Simulation summary

PET-OMat-S (machine-learned potential) gives Au2CeP2 (space group I4/mmm, tetragonal) (remark: without LO-TO splitting) a highest Γ-point phonon frequency of 296 cm-1.
r²SCAN gives La2YbRhO6 (space group P21/c) a mean La Bader volume of 18.2 Å³, a mean Yb Bader volume of 11.5 Å³, a mean Rh Bader volume of 11.7 Å³ and a mean O Bader volume of 12.6 Å³.
r²SCAN predicts that Cs4Zn3F10 (space group Cmce) has a Cs-projected ⟨ω_ph⟩ of 66 cm-1, a Zn-projected ⟨ω_ph⟩ of 187 cm-1 and a F-projected ⟨ω_ph⟩ of 237 cm-1.
r2SCAN+rVV10 gives Bi2SeTe2 (0001) (space group R-3m, rhombohedral) a surface formation energy of 0.1 J/m2.
r²SCAN gives IrPtSb4 (space group P21/c, monoclinic) a shortest Ir–Sb distance of 2.64 angstrom and a shortest Pt–Sb distance of 2.69 angstrom.
r2SCAN+rVV10 gives C14H18Br2HgN2 (space group P-1, triclinic) a computed energy gap of 3.7 eV.
r2SCAN+rVV10 gives AuBiTe (space group P3m1, trigonal) a lightness in the CIE L*a*b* color space of 92, a CIELAB a* of 0.00, a CIELAB b* of 1 and a CIE 1976 a,b chroma of 1.
r²SCAN gives double perovskite La2MgO6Rh a 2p orbital population per O atom (occupied states) of 4.9 and an O 2p-band center vs. VBM (occupied states) of -3.13 eV.
HSE06 predicts that Ba2BiCuS5 (space group Cmc21, orthorhombic) has a computed energy gap of 0.5 eV.
r²SCAN gives Mg2Zn (space group I4/mcm, tetragonal) a ΔH_f of -0.1 eV per atom.
r²SCAN gives Ge3SiSr4 (space group Pmm2, orthorhombic) a shear modulus of 31.5 GPa, an elastic modulus of 76.1 GPa, a Poisson ratio (ν) of 0.21, a mass density of 4.34 g/cm3, a bulk modulus of 43.1 GPa and an elastic anisotropy index Aᵁ of 0.20.
BEEF-vdW, on RPBE's structures predicts that the (011) surface of Cu2HgS3 (space group Imm2) has a ΔE_ads of H* (DFT, BEEF-vdW) of -0.19 eV.
HSE06 predicts that MoO6ScSr2 (space group C2/m, monoclinic) has a computed minimum direct band gap of 1.32 eV.
PBEsol predicts that AuBa2P2Pd (space group P-6m2, hexagonal) (pressurized to 2 GPa) has a lowest ω_opt(Γ) (< 0 if imaginary) of 65.21 cm-1.
r2SCAN + SOC predicts that p-type conduction in O2RbSc (space group R-3m, rhombohedral) has a S at carrier concentration 1e+18 cm⁻³ and T = 900 K of 880 μV/K, a S at carrier concentration 1e+19 cm⁻³ and T = 900 K of 682 μV/K, a S at carrier concentration 1e+20 cm⁻³ and T = 900 K of 484 μV/K and a S at carrier concentration 1e+21 cm⁻³ and T = 900 K of 286 μV/K.
r²SCAN predicts that Hf4In3 (space group P6/mmm, hexagonal) has a principal component of the electric field gradient at the indium site of 9.83 ×10²¹ V/m², an EFG asymmetry parameter η at the In site of 0.98, an In quadrupolar coupling constant C_Q (absolute value) of 184 MHz and a highest pure quadrupole resonance frequency of indium of 28.1 MHz.